Q: What does r2SCAN give for Tl2Pt(CN)4 [P21/c]?
A: The average Bader volume of Tl is 30.8 Å³, the average Bader volume of Pt is 19.7 Å³, the average Bader volume of C is 11.5 Å³ and the average Bader volume of N is 21.3 Å³.

Task: estimate the HSE06 result for rhombohedral Ta2Ru3Sn2 [R3m].
Answer: ε_inf 21.4, optical index n 4.63, linear birefringence 0.136, reflectivity below the band gap 0.416 and clamped-ion polarisability 25.4 Å³ per formula unit

Task: estimate the r2SCAN result for rhombohedral LuSF [R-3m].
Answer: ε_inf 4.60, lattice contribution to the permittivity ε_latt 8.95, optical index n 2.14, linear birefringence 0.016, reflectivity below the band gap 0.133 and clamped-ion polarisability 7.15 Å³ per formula unit

Task: estimate the r2SCAN result for tetragonal Sr2Rh4Sn3Sb(001) [P-4m2] (outermost layer Sr, subsurface Sn).
Answer: WF 2.1 eV